Computed values

GaAl3Sb4 (Pmm2, #25)
functional: LDA
unit cell volume: 217.2 Å³
number of atoms in the cell: 8

RaCd2Sb2 (P-3m1, #164)
functional: PET-MAD-S 1.6 (machine-learned potential)
volume of the unit cell: 171.0 Å³
number of atoms in the cell: 5
volume per atom: 34.19 Å³

antiperovskite Co3InN
functional: r2SCAN+rVV10
unit cell volume: 55.22 Å³
number of formula units Z: 1

BaInP (P4/nmm, #129)
functional: r²SCAN
volume of the conventional unit cell: 200.4 Å³
number of formula units Z: 2

VPd2Zn (P4/mmm, #123)
functional: LDA
cell volume V: 53.07 Å³
number of atoms in the cell: 4
volume per atom: 13.27 Å³

chalcopyrite CdGeAs2
functional: LDA
volume of the unit cell: 389.3 Å³
number of formula units Z: 4

CaTm2Se4 (Pnma, #62)
functional: HSE
unit cell volume (Z = 4): 730.0 Å³

NaVSi2O6 (Pbcn, #60)
functional: r2SCAN+U
unit cell volume: 428.8 Å³
number of atoms in the cell: 40